Calculated properties

Within DD-RSH-CAM, Zn at the Si position in β-Si₃N₄ (remark: further charges may be stable) is found to have a zero phonon line (electron capture at charge -1) of 4.57 eV, a relaxation energy (electron capture at charge -1) of 1.00 eV, a mean phonon energy (electron capture at charge -1) of 92 meV, a lower bound on the Huang Rhys factor (electron capture at charge -1) of 11.0, a classical barrier to nonradiative capture (electron capture at charge -1) of 3.16 eV and an emission peak if radiative (electron capture at charge -1) of 3.56 eV.

A N vacancy defect in monoclinic ordered Sc₀.₂₅Al₀.₇₅N (Cm) (site at 0.3 0 0.29, multiplicity 2, Wyckoff letter a) was studied in r²SCAN with HSE06 band edges (remark: further charges may be stable), where its zero phonon line (electron capture at charge +2) equals 3.10 eV, its relaxation energy (electron capture at charge +2) equals 0.73 eV, its mean phonon energy (electron capture at charge +2) equals 61 meV, its lower bound on the Huang Rhys factor (electron capture at charge +2) equals 11.9, its classical barrier to nonradiative capture (electron capture at charge +2) equals 1.90 eV and its emission peak if radiative (electron capture at charge +2) equals 2.36 eV.

Within r²SCAN+rVV10 with HSE06 band edges, a Si vacancy defect in cubic SiAs₄Se₈ (F-43m) is found to have a zero phonon line (electron capture at charge -3) of 0.76 eV, a relaxation energy (electron capture at charge -3) of 0.16 eV, an emission peak if radiative (electron capture at charge -3) of 0.60 eV and an emission width at 300 K (electron capture at charge -3) of 0.21 eV.

Within DD-RSH-CAM, Bi at the Ga position in β-Ga₂O₃ (4i site at (0.34, 0, 0.19)) (remark: further charges may be stable) is found to have a zero phonon line (hole capture at charge +1) of 2.94 eV, a relaxation energy (hole capture at charge +1) of 1.26 eV, a mean phonon energy (hole capture at charge +1) of 70 meV, a lower bound on the Huang Rhys factor (hole capture at charge +1) of 18.1, a classical barrier to nonradiative capture (hole capture at charge +1) of 0.56 eV and an emission peak if radiative (hole capture at charge +1) of 1.68 eV.

Within r²SCAN+rVV10 with HSE06 band edges, interstitial Se in rhombohedral Bi₂Se₃ is found to have a zero phonon line (electron capture at charge +2) of 0.42 eV, a relaxation energy (electron capture at charge +2) of 0.54 eV, a mean phonon energy (electron capture at charge +2) of 15 meV, a lower bound on the Huang Rhys factor (electron capture at charge +2) of 34.6 and a classical barrier to nonradiative capture (electron capture at charge +2) of 0.01 eV.

A N antisite on the B site in c-BN was studied in r²SCAN with HSE06 band edges, where its zero phonon line (hole capture at charge 0) equals 3.05 eV, its relaxation energy (hole capture at charge 0) equals 0.99 eV, its mean phonon energy (hole capture at charge 0) equals 96 meV, its lower bound on the Huang Rhys factor (hole capture at charge 0) equals 10.2, its classical barrier to nonradiative capture (hole capture at charge 0) equals 1.08 eV and its emission peak if radiative (hole capture at charge 0) equals 2.07 eV.

Interstitial Zn in beta-Zn2P2O7 (C2/m) was studied in r²SCAN with HSE06 band edges (remark: further charges may be stable), where its zero phonon line (hole capture at charge 0) equals 4.05 eV, its relaxation energy (hole capture at charge 0) equals 1.49 eV, its mean phonon energy (hole capture at charge 0) equals 57 meV, its lower bound on the Huang Rhys factor (hole capture at charge 0) equals 26.1, its classical barrier to nonradiative capture (hole capture at charge 0) equals 1.09 eV and its emission peak if radiative (hole capture at charge 0) equals 2.55 eV.

Within r²SCAN with HSE06 band edges, S at the O position in orthorhombic BaTe₂O₆ (Cmcm) (crystallographic site 4c, frac. coords. [0, 0.73, 0.25]) (remark: further charges may be stable) is found to have a zero phonon line (electron capture at charge +1) of 2.31 eV, a relaxation energy (electron capture at charge +1) of 0.73 eV, a mean phonon energy (electron capture at charge +1) of 47 meV, a lower bound on the Huang Rhys factor (electron capture at charge +1) of 15.5, a classical barrier to nonradiative capture (electron capture at charge +1) of 0.84 eV and an emission peak if radiative (electron capture at charge +1) of 1.57 eV.

Within r²SCAN with HSE06 band edges, Ge at the P position in triclinic BaP₈ (P-1) (2i site at (0.1, 0.73, 0.96)) is found to have a zero phonon line (electron capture at charge 0) of 1.01 eV, a relaxation energy (electron capture at charge 0) of 0.19 eV, a mean phonon energy (electron capture at charge 0) of 25 meV, a lower bound on the Huang Rhys factor (electron capture at charge 0) of 7.5, a classical barrier to nonradiative capture (electron capture at charge 0) of 0.88 eV and an emission peak if radiative (electron capture at charge 0) of 0.82 eV.

Within r²SCAN+rVV10 with HSE06 band edges, Cl at the O position in triclinic C₆H₁₂O₂ (P-1) (2i site at (0.37, 0.2, 0.49)) is found to have a zero phonon line (electron capture at charge +1) of 4.32 eV, a relaxation energy (electron capture at charge +1) of 0.79 eV, a mean phonon energy (electron capture at charge +1) of 115 meV, a classical barrier to nonradiative capture (electron capture at charge +1) of 3.97 eV, an emission peak if radiative (electron capture at charge +1) of 3.53 eV and an emission width at 300 K (electron capture at charge +1) of 0.72 eV.

Mg at the Na position in monoclinic PbNaB₅O₉ (P2₁/c) was studied in r²SCAN with HSE06 band edges (remark: further charges may be stable), where its zero phonon line (hole capture at charge 0) equals 4.19 eV, its relaxation energy (hole capture at charge 0) equals 1.54 eV, its mean phonon energy (hole capture at charge 0) equals 54 meV, its classical barrier to nonradiative capture (hole capture at charge 0) equals 1.14 eV, its emission peak if radiative (hole capture at charge 0) equals 2.65 eV and its emission width at 300 K (hole capture at charge 0) equals 0.77 eV.

Within r²SCAN with HSE06 band edges, a P vacancy defect in orthorhombic Au₂BaP₄ (Fddd) is found to have a zero phonon line (electron capture at charge 0) of 0.35 eV, a relaxation energy (electron capture at charge 0) of 0.19 eV, a mean phonon energy (electron capture at charge 0) of 21 meV, a lower bound on the Huang Rhys factor (electron capture at charge 0) of 9.2 and a classical barrier to nonradiative capture (electron capture at charge 0) of 0.03 eV.

Within r²SCAN with HSE06 band edges, a Sb vacancy defect in trigonal SnAlSbO₆ (P-31c) (remark: further charges may be stable) is found to have a zero phonon line (hole capture at charge 0) of 1.82 eV, a relaxation energy (hole capture at charge 0) of 0.70 eV, an emission peak if radiative (hole capture at charge 0) of 1.13 eV and an emission width at 300 K (hole capture at charge 0) of 0.51 eV.

Zr at the Sc position in trigonal ScCuS₂ (P3m1) was studied in r²SCAN with HSE06 band edges, where its zero phonon line (hole capture at charge 0) equals 1.56 eV, its relaxation energy (hole capture at charge 0) equals 0.19 eV, its mean phonon energy (hole capture at charge 0) equals 34 meV, its lower bound on the Huang Rhys factor (hole capture at charge 0) equals 5.7, its classical barrier to nonradiative capture (hole capture at charge 0) equals 2.39 eV and its emission peak if radiative (hole capture at charge 0) equals 1.36 eV.

Within r²SCAN+rVV10 with HSE06 band edges, F on S's site in 1T-PtS2 (P-3m1) is found to have a zero phonon line (electron capture at charge +1) of 0.76 eV, a relaxation energy (electron capture at charge +1) of 0.08 eV, an emission peak if radiative (electron capture at charge +1) of 0.68 eV and an emission width at 300 K (electron capture at charge +1) of 0.15 eV.

V on Ga's site in AgGaSiSe4 (I-4) was studied in r²SCAN+rVV10 with HSE06 band edges, where its zero phonon line (hole capture at charge -1) equals 1.78 eV, its relaxation energy (hole capture at charge -1) equals 0.36 eV, its mean phonon energy (hole capture at charge -1) equals 23 meV, its lower bound on the Huang Rhys factor (hole capture at charge -1) equals 16.0, its classical barrier to nonradiative capture (hole capture at charge -1) equals 1.38 eV and its emission peak if radiative (hole capture at charge -1) equals 1.41 eV.

N at the O position in 6H-perovskite MgBa₃Sb₂O₉ (site multiplicity 6, Wyckoff letter h, frac. coords 0.52 0.04 0.25) was studied in r²SCAN with HSE06 band edges, where its zero phonon line (electron capture at charge 0) equals 2.69 eV and its mean phonon energy (electron capture at charge 0) equals 55 meV.

Co at the Zr position in tetragonal ordered PbZr₀.₅Ti₀.₅O₃ (P4mm) was studied in r²SCAN with HSE06 band edges (remark: further charges may be stable), where its zero phonon line (electron capture at charge -1) equals 1.76 eV, its relaxation energy (electron capture at charge -1) equals 1.00 eV, its mean phonon energy (electron capture at charge -1) equals 64 meV, its classical barrier to nonradiative capture (electron capture at charge -1) equals 0.14 eV, its emission peak if radiative (electron capture at charge -1) equals 0.76 eV and its emission width at 300 K (electron capture at charge -1) equals 0.65 eV.

A S vacancy defect in sulvanite-type NbCu₃S₄ was studied in r²SCAN with HSE06 band edges (remark: further charges may be stable), where its zero phonon line (electron capture at charge +1) equals 1.36 eV, its relaxation energy (electron capture at charge +1) equals 0.35 eV, its mean phonon energy (electron capture at charge +1) equals 14 meV and its emission peak if radiative (electron capture at charge +1) equals 1.01 eV.

Er at the Ge position in monoclinic GeAs₂O₄ (P2₁/c) was studied in r²SCAN with HSE06 band edges, where its zero phonon line (hole capture at charge 0) equals 2.18 eV, its relaxation energy (hole capture at charge 0) equals 1.66 eV, its mean phonon energy (hole capture at charge 0) equals 34 meV, its lower bound on the Huang Rhys factor (hole capture at charge 0) equals 48.5 and its classical barrier to nonradiative capture (hole capture at charge 0) equals 0.04 eV.

A Ge vacancy defect in orthorhombic ordered MgGe₀.₅Si₀.₅N₂ (Pmn2₁) was studied in r²SCAN with HSE06 band edges, where its zero phonon line (hole capture at charge -2) equals 2.39 eV, its relaxation energy (hole capture at charge -2) equals 0.51 eV, its mean phonon energy (hole capture at charge -2) equals 76 meV, its lower bound on the Huang Rhys factor (hole capture at charge -2) equals 6.7, its classical barrier to nonradiative capture (hole capture at charge -2) equals 1.72 eV and its emission peak if radiative (hole capture at charge -2) equals 1.88 eV.

Mg at the In position in monoclinic In₂BaO₄ (P2₁/m) (Wyckoff 2e, x = 0.84, y = 0.25, z = 0.89) was studied in r²SCAN with HSE06 band edges, where its zero phonon line (electron capture at charge 0) equals 2.69 eV, its relaxation energy (electron capture at charge 0) equals 0.88 eV, its mean phonon energy (electron capture at charge 0) equals 42 meV, its lower bound on the Huang Rhys factor (electron capture at charge 0) equals 21.0, its classical barrier to nonradiative capture (electron capture at charge 0) equals 0.94 eV and its emission peak if radiative (electron capture at charge 0) equals 1.82 eV.

Si on B's site in CuBSe2 (Pna21) was studied in r²SCAN with HSE06 band edges, where its zero phonon line (electron capture at charge 0) equals 1.50 eV, its relaxation energy (electron capture at charge 0) equals 1.20 eV, its mean phonon energy (electron capture at charge 0) equals 13 meV, its lower bound on the Huang Rhys factor (electron capture at charge 0) equals 93.4 and its classical barrier to nonradiative capture (electron capture at charge 0) equals 0.02 eV.

Within r²SCAN with HSE06 band edges, interstitial Mg in wolframite-type MoMgO₄ (remark: further charges may be stable) is found to have a zero phonon line (hole capture at charge +1) of 2.78 eV, a relaxation energy (hole capture at charge +1) of 0.88 eV, a mean phonon energy (hole capture at charge +1) of 75 meV, a lower bound on the Huang Rhys factor (hole capture at charge +1) of 11.7, a classical barrier to nonradiative capture (hole capture at charge +1) of 1.03 eV and an emission peak if radiative (hole capture at charge +1) of 1.90 eV.